Calculations on Pb3Sn2CdTe6 in C2/m with SG4 yield a cell volume of 748.3 Å³, a number of formula units Z of 2 and a volume per atom of 31.18 Å³. Calculations on monoclinic C14H10Au2CuN6 in P21/c with r²SCAN+rVV10 yield a unit cell volume (66 atoms) of 803.9 Å³. With DFT (r2SCAN), we obtain for rhombohedral LuZrCN in R3m a unit cell volume (hexagonal axes, 12 atoms) of 158.4 Å³. Calculations on Ir6Zn3Al2Ga in Immm with MS-B86bl yield a unit cell volume (24 atoms) of 322.9 Å³. With rigid-ion Morse (force field), we obtain for monoclinic Mg4ZrGeO8 in C2/m a volume of the conventional unit cell (28 atoms) of 316.4 Å³ and a volume per atom of 11.30 Å³. With BLYP, we obtain for orthorhombic CsTmCdTe3 in Cmcm a cell volume V (Z = 4) of 1008 Å³. With optB88-vdW, we obtain for trigonal CuYSe2 in P3m1 a cell volume of 107.5 Å³ and a number of formula units Z of 1. With DFT (r2SCAN), we obtain for rhombohedral yttrium orthoaluminate (YAlO3) in R-3c a unit-cell volume (hexagonal axes) of 302.5 Å³, a number of formula units Z of 6 and a volume per atom of 10.08 Å³. Calculations on rhombohedral SrBiO3 in R-3 with DFT (r2SCAN) yield a unit cell volume (hexagonal axes) of 470.1 Å³ and a number of formula units Z of 6. With DFT (PBEsol), we obtain for BaSnSSe in Pmm2 a cell volume V of 122.5 Å³ and a number of atoms in the cell of 4. With MACE-MPA-0 (machine-learned potential), we obtain for cubic TiGe in Fm-3m a cell volume V of 135.7 Å³ and a number of formula units Z of 4. Calculations on orthorhombic perovskite terbium scandate with BEEF-vdW yield a unit cell volume (20 atoms) of 253.6 Å³. Calculations on tetragonal NbNi2Ag in P4/mmm with MACE-MPA-0 (machine-learned potential) yield a unit cell volume (4 atoms) of 58.65 Å³. Calculations on tetragonal Ge9C in I-4 with hybrid DFT (HSE06) yield a cell volume (20 atoms) of 403.3 Å³. With HSE06+D3(BJ), we obtain for Ge2S3Te in Pm a unit-cell volume of 124.9 Å³ and a number of atoms in the cell of 6. Calculations on monoclinic La2IrZnIn in P21/m with DFT (r2SCAN) yield a volume of the unit cell of 257.7 Å³, a number of formula units Z of 2 and a volume per atom of 25.77 Å³. Calculations on tetragonal Y6AlC2Pb in P4/mmm with PET-OMat-S (machine-learned potential) yield a volume of the conventional unit cell (10 atoms) of 234.9 Å³. Calculations on AlSb in F-43m with PBE+D3(BJ) yield a conventional cell volume (8 atoms) of 232.1 Å³ and a volume per atom of 29.02 Å³. Calculations on tetragonal Co2Ge3Se8 in I-4 with DFT (r2SCAN) yield a unit cell volume (26 atoms) of 644.5 Å³. Calculations on rhombohedral Al3MoC4 in R-3m with BEEF-vdW yield a unit cell volume (hexagonal axes) of 236.5 Å³ and a number of formula units Z of 3. With r²SCAN+rVV10, we obtain for trigonal Ba2Sr4Cd3Mo3O18 in P-3 a cell volume (30 atoms) of 413.7 Å³. With r²SCAN+rVV10, we obtain for monoclinic calcium selenite (CaSeO3) in P21/m a conventional cell volume (10 atoms) of 135.2 Å³. Calculations on tetragonal HfTi2Ge2 in P4/mbm with PET-OMAD-S (machine-learned potential) yield a unit-cell volume of 164.7 Å³, a number of formula units Z of 2 and a volume per atom of 16.47 Å³. Calculations on tetragonal CdMgSSe in P-4m2 with DFT (PBEsol) yield a cell volume of 202.2 Å³, a number of formula units Z of 2 and a volume per atom of 25.27 Å³. Calculations on monoclinic Zn2Si2SbPAs2 in C2 with DFT (PBEsol) yield a unit cell volume of 350.9 Å³ and a number of atoms in the cell of 16. With DFT (r2SCAN), we obtain for tetragonal SrMgSi in P4/nmm a volume of the conventional unit cell (Z = 2) of 155.0 Å³. With r²SCAN+rVV10, we obtain for monoclinic Bi2TeS5 in P21/m a conventional cell volume of 451.4 Å³ and a number of atoms in the cell of 16. With GFN1-xTB (tight binding), we obtain for tetragonal Pb3SnSe4 in P4/mmm a cell volume V of 200.0 Å³ and a number of atoms in the cell of 8. With r²SCAN+U+rVV10, we obtain for monoclinic NaMnF4 in C2/c a unit cell volume of 288.7 Å³ and a number of formula units Z of 4. Calculations on α-dicobalt silicide with DFT (PBE) yield a unit cell volume (12 atoms) of 127.6 Å³ and a volume per atom of 10.63 Å³. With DFT (r2SCAN), we obtain for CaRuSb2Te6 in Pm a unit-cell volume of 2482 Å³ and a number of atoms in the cell of 80. With DFT (r2SCAN), we obtain for tetragonal Sr2TiNbO6 in P4/mmm a cell volume (Z = 1) of 126.0 Å³.